First-principles data

## NiCuGa4 (space group I4/mcm)
r2SCAN results
total magnetic moment per formula unit: 0.00 μB

## V4Co11Si5 (space group I4/m, #87)
r2SCAN results
net moment: 15.0 μB/formula unit

## CrB2 (space group R-3m, #166)
r2SCAN results
remark: the magnetic order is undecided
net moment m per formula unit: 0.00 μ_B

## MnNbSi2 (space group P21, #4)
PBE results
remark: another spin order may be lower
total spin moment: 1.30 μB/formula unit

## Rb2Sn2O3 (space group R-3m)
r2SCAN+rVV10 results
total spin moment: 0.00 μB/formula unit

## EuAg2 (space group Imma)
r2SCAN results
total spin moment: 7.12 μB/formula unit

## Tl2Se3 (space group R-3m)
r2SCAN+rVV10 results
magnetic moment: 0.00 μB/formula unit

## Sc3As2Se (space group Immm, #71)
PBEsol results
net moment per formula unit: 0.00 μB

## La9O9(O3)(O2)4 (space group Cm, #8)
r2SCAN results
remark: the magnetic order is undecided
net moment: 0.99 μB/formula unit

## Lu2CoAl3 (space group P63/mmc, #194)
PBE results
net moment m per formula unit: 0.01 μ_B

## CeRuAsO (space group P4/nmm, #129)
r2SCAN results
magnetic moment per formula unit: 0.83 μB

## CaPd2H2 (space group Immm, #71)
r2SCAN results
net magnetic moment: 0.00 μB per formula unit

## Co6Cu2FeNi (space group Amm2)
r2SCAN results
remark: another spin order may be lower
total spin moment: 14.07 μB per formula unit

## Co2HfGe (space group Fm-3m, #225)
r2SCAN results
net moment: 2.0 μB/formula unit

## FeTi2S4 (space group Fd-3m)
optB88-vdW results
magnetic moment per formula unit: 0.00 μB

## K7AsS2 (space group Cmcm, #63)
HSE06+D3 results
total magnetization: 0.00 μB per formula unit

## Ti6AuGa (space group Pm-3, #200)
r2SCAN results
remark: the magnetic order is undecided
total magnetic moment: 0.00 μB/formula unit

## Hf3Mn2Fe (space group P4/mmm)
WC results
remark: other calculations of this phase find no net moment
magnetic moment: 1.32 μB per formula unit

## Mn3Pd4 (space group C2/m)
r2SCAN results
remark: not the ground state
net magnetic moment: 13.75 μB per formula unit

## MnCl2 (space group P-3m1, #164)
PBE results
net moment m per formula unit: 2.50 μ_B

## alpha-MnAs (space group P63/mmc)
r2SCAN results
total spin moment: 3.7 μB/formula unit

## CrPt2Cd (space group P4/mmm, #123)
AM05 results
total magnetization: 0.00 μB per formula unit

## Sr2OI3 (space group C2/m, #12)
r2SCAN+rVV10 results
total spin moment: 0.00 μB per formula unit

## Nb3VTe6 (space group P6322, #182)
r2SCAN+rVV10 results
net moment m per formula unit: 2.07 μ_B